Calculated properties

Compound & Space group & System & Theory & Remark & Result \\
\hline
InGa$_3$P$_4$ & Amm2, #38 & tellurium incorporated on the phosphorus sublattice (next to 4 Ga), substituted fraction x = 1/16 & HSE06 & - & calculated highest occupied to lowest unoccupied eigenvalue gap 0.000 eV \\
YPdSi & Pmmn, #59 & - & r2SCAN & - & reflectance dip wavelength 510 nm; reflectance at the dip minimum 44 % \\
dizirconium silicide & I4/mcm, #140 & - & linear response in r2SCAN & - & electron-phonon coupling constant λ 0.22 \\
CrSnS$_2$ & P2$_1$/m, #11 & - & r2SCAN+rVV10 & - & shortest Cr–S bond length 2.37 Å; shortest Sn–S bond length 2.72 Å \\
GeSeS & I212121 & temperature: 300 & Boltzmann equation in r2SCAN & - & average κ$_L$ (r2SCAN, 300 K) 4.6 W/mK; smallest principal value of the lattice thermal conductivity tensor at 300 K from the Boltzmann transport equation with r²SCAN 3.99 W/mK; max-to-min anisotropy ratio of the phonon thermal conductivity at 300 K from r²SCAN BTE calculations 1.44; average relative linewidth ⟨Γ/ω⟩ at 300 K from the r2SCAN phonon Boltzmann equation 0.84 %; relative coherence contribution to the lattice thermal conductivity at 300 K (BTE, r2SCAN) 1.13 % \\
Li$_3$CeSb$_2$ & P$\bar{3}$m1, #164 & [11$\bar{2}$0], [1$\bar{1}$00] shear strain component = +1.2% & WC & - & highest spin magnetic moment among all atomic sites 0.804 μB; strain energy 0.391 meV per atom; shear stress τ 0.482 GPa \\
InAl$_2$CrSe$_6$ & C2/c, #15 & - & r2SCAN & - & calculated direct band gap deformation potential ∂E$_g$,dir/∂ln V -2.51 eV; d ln M/d ln V 0.50; incompressibility K 63.0 GPa \\
La$_3$NiIn$_5$ & P$\bar{6}$2m, #189 & - & r2SCAN & - & plasma frequency ω$_p$ 2.12 eV; RMS Fermi velocity 3.14 ×10⁵ m/s; resistivity–mean free path product (ρλ) 38.0 ×10⁻¹⁶ Ω m²; lowest Drude plasma frequency 1.90 eV; maximum plasma frequency 2.22 eV; resistivity–mean free path product along the best axis 36.9 ×10⁻¹⁶ Ω m² \\
MnFe3Al2 & Cmmm & - & r2SCAN & - & shortest Mn–Al bond length 2.55 Å; shortest Fe–Al bond length 2.57 Å; shortest Mn–Fe bond length 2.57 Å \\
Pr2CuO4 & I4/mmm & (100) surface, 9.8 Å film & PBEsol & - & surface energy γ 1.1 J/m2 \\
YI2F & Immm & - & r2SCAN+rVV10 & - & F-site V$_{zz}$ 3.63 ×10²¹ V/m²; EFG asymmetry parameter η at the F site 0.02 \\
Ag$_2$ZnZrTe$_4$ & I$\bar{4}$, #82 & - & r2SCAN & - & frequency of the lowest Γ-point optical mode (negative values denote imaginary frequencies) 28.98 cm⁻¹ \\
(001)-oriented Pt$_8$Te surface & I4/mmm, #139 & film 4.0 angstroms in thickness & r2SCAN+SOC & doubtful: it includes the strain energy of another functional's geometry & surface energy γ 1.6 J/m2 \\
C2H2O4 & P21/c & at 1 GPa & rVV10 & - & frequency of the lowest Γ-point optical mode (negative values denote imaginary frequencies) 77.17 cm⁻¹ \\
Gd2TeS2 & P-3m1 & - & HSE06 & - & calculated band gap 2.4 eV \\
Rb$_2$Pt$_3$S$_4$ & Fmmm, #69 & - & HSE06 & - & calculated min. direct gap 2.58 eV \\